Calculated properties

Task: estimate the RPA+ on r²SCAN's orbitals result for interstitial Al (Al$_\text{i}$) diffusion in α-quartz SiO$_{2}$ (3+ charge state) (remark: this method missed its lab check).
Answer: migration barrier along [0 0 1] 0.17 eV

Q: What does r²SCAN+rVV10 give for Na2LiTaS4 [P-42m]?
A: The heat of formation is -1.3 eV atom⁻¹.

Q: What does r²SCAN give for Cr$_{6}$AlGa$_{2}$C$_{3}$ [C2/m] (remark: doubtful)?
A: The average volume per atom is 12 Å^3/atom.

Task: estimate the r²SCAN+rVV10 result for Zr$_{6}$Al$_{5}$C$_{9}$ [P6$_{3}$/mmc].
Answer: net magnetic moment μ 0.0 μB per atom

Q: What does r²SCAN+D3(BJ) give for FrInS$_{2}$ [C2/c]?
A: The static ε$_{r}$ is 8.

Q: What does r²SCAN give for BaZn$_{2}$Sn$_{2}$ [I4/mmm]?
A: The N(E$_{F}$) including spin-orbit coupling is 0.28 per eV per atom.

Task: estimate the r²SCAN+rVV10 result for NbOF3 [Cmcm].
Answer: hole effective mass along the c axis 0.57 m_0 and hole effective mass along b 2.8 m_0

Task: estimate the r²SCAN result for Mg$_{3}$Au$_{4}$ [R$\bar{3}$].
Answer: ω$_{p}$ 6.43 eV, √⟨v_F²⟩ 10.3 ×10⁵ m/s, ρ$_{0}$ × λ 12.9 ×10⁻¹⁶ Ω m², lowest plasma frequency ω$_{p}$ 6.34 eV, plasma frequency along the direction where it is highest 6.47 eV and product of resistivity and electron mean free path along the most favourable axis 12.8 ×10⁻¹⁶ Ω m²